We ran HSE06 on AlNi8Gd7O16 (P-1, no. 2) and found that its unit cell volume is 487.4 Å³, its number of atoms in the cell is 32 and its volume per atom is 15.23 Å³.
When Ag2Te2S (C2/m, no. 12) is calculated with r2SCAN+SOC, the unit cell volume (Z = 4) is 547.8 Å³.
We ran r2SCAN on Pd5BaSb4 (I-4, no. 82) and found that its unit cell volume is 481.8 Å³ and its number of atoms in the cell is 20.
When Ni4CuO5 (C2/m, no. 12) is calculated with r2SCAN, the unit cell volume is 183.4 Å³, the number of atoms in the cell is 20 and the volume per atom is 9.170 Å³.